## MoVC<sub>2</sub> (P-3m1, trigonal)
PET-OMAD-S (machine-learned potential) results
unit cell volume (Z = 1): 38.42 Å³

## Li<sub>8</sub>Tc<sub>6</sub>O<sub>25</sub> (P1, triclinic)
r2SCAN meta-GGA results
unit cell volume: 478.5 Å³
number of formula units Z: 1

## Ti<sub>2</sub>SnO<sub>6</sub> (P4<sub>2</sub>/mnm, tetragonal)
r2SCAN meta-GGA results
unit cell volume (Z = 2): 197.3 Å³

## SrMgTi<sub>2</sub>O<sub>6</sub> (I4mm, tetragonal)
SevenNet-0 (machine-learned potential) results
unit cell volume: 270.1 Å³
number of formula units Z: 2

## C<sub>6</sub>H<sub>14</sub>N<sub>4</sub> (P2<sub>1</sub>/c, monoclinic)
r2SCAN+rVV10 results
unit cell volume: 359.0 Å³
number of formula units Z: 2

## Cs<sub>3</sub>Mo<sub>2</sub>Cl<sub>9</sub> (P6<sub>3</sub>/mmc, hexagonal)
r2SCAN+U+rVV10 results
unit cell volume (Z = 2): 817.6 Å³

## VNbO<sub>4</sub> (I-4m2, tetragonal)
CHGNet 0.3.0 (machine-learned potential) results
unit cell volume: 153.7 Å³
number of formula units Z: 2

## Ti<sub>6</sub>InBi (Pm-3, cubic)
r2SCAN meta-GGA results
unit cell volume (Z = 1): 149.8 Å³

## WCuAl<sub>4</sub> (I4/mmm, tetragonal)
PET-MAD-S 1.6 (machine-learned potential) results
unit cell volume: 211.0 Å³
number of formula units Z: 2

## HfSeTe (P3m1, trigonal)
PBE+D3(BJ) results
unit cell volume: 79.39 Å³
number of atoms in the cell: 3

## Sc<sub>3</sub>Ir<sub>2</sub>Mg<sub>3</sub> (P-62m, hexagonal)
HSE06 hybrid DFT results
unit cell volume: 158.1 Å³
number of atoms in the cell: 8

## In<sub>2</sub>B<sub>2</sub>PSb<sub>3</sub> (P-4m2, tetragonal)
N12 results
unit cell volume: 184.9 Å³
number of formula units Z: 1
volume per atom: 23.11 Å³

## wurtzite AlP (P6<sub>3</sub>mc, hexagonal)
GFN1-xTB (tight binding) results
unit cell volume: 86.07 Å³
number of formula units Z: 2

## LaCeB<sub>8</sub>C<sub>4</sub> (I4/mmm, tetragonal)
PET-OMat-S (machine-learned potential) results
unit cell volume: 260.5 Å³
number of formula units Z: 2

## BaTi<sub>2</sub>AlO<sub>6</sub> (Cm, monoclinic)
r2SCAN meta-GGA results
unit cell volume (20 atoms): 223.1 Å³

## SnHgZn<sub>2</sub>S<sub>4</sub> (I-42m, tetragonal)
HSE06 hybrid DFT results
unit cell volume: 390.9 Å³
number of atoms in the cell: 16

## KPtO<sub>3</sub> (Pn-3, cubic)
r2SCAN meta-GGA results
unit cell volume: 849.0 Å³
number of atoms in the cell: 60
volume per atom: 14.15 Å³

## Sc5Sn4 (C2/m)
HSE06 hybrid DFT results
unit cell volume (Z = 2): 412.5 Å³

## NiAs-type PtBi (P63/mmc)
DFT (PBEsol) results
unit cell volume (4 atoms): 90.38 Å³

## MgLuY (I4mm, tetragonal)
HSE06 hybrid DFT results
unit cell volume (6 atoms): 172.6 Å³
volume per atom: 28.77 Å³

## RbCrS<sub>2</sub> (R3m, rhombohedral)
r2SCAN meta-GGA results
unit cell volume (hexagonal axes, Z = 3): 259.9 Å³
volume per atom: 21.66 Å³

## GeCr<sub>3</sub>MnO<sub>7</sub> (P6<sub>3</sub>, hexagonal)
PBE+U results
unit cell volume: 270.0 Å³
number of formula units Z: 2

## anatase-type ZrO<sub>2</sub>
r2SCAN meta-GGA results
unit cell volume: 172.3 Å³
number of atoms in the cell: 12

## tetragonal ZrOS (P4/nmm)
r2SCAN meta-GGA results
unit cell volume (6 atoms): 82.68 Å³
volume per atom: 13.78 Å³